ReInAl<sub>2</sub> (I4/mmm), constrained to the MnInAl<sub>2</sub> lattice; HSE06; lowest optical-branch frequency at the BZ center (negative for an imaginary mode): -83.27 1/cm
La2CuAsS5 (Ima2), on the lattice of La2CuSbS5; HSE06; lowest optical-branch frequency at the BZ center (negative for an imaginary mode): -44.89 1/cm
ZrPtSSe<sub>3</sub> (P3m1); rVV10; lowest optical-branch frequency at the BZ center (negative for an imaginary mode): 27.57 1/cm
AsCl<sub>2</sub>Br (P1), under 8 GPa; HSE06+D3; lowest optical-branch frequency at the BZ center (negative for an imaginary mode): 77.98 1/cm